crystal & symmetry & theory & ε″ (interband, 3 eV) & ε″ (interband, 5 eV) \\
\hline
Ti₄Ir₂Zn₃ & #12 & r²SCAN & 16 & 13 \\